Simulation summary

With BSE on r2SCAN, we obtain for MoLiS2 (P-1) (element: S, site: S4) an E_CBM − E_peak for the first S K-edge XANES peak (BSE) of -0.4 eV and a X-ray linear dichroism (XLD) at the sulfur K edge of 0.16 Mb.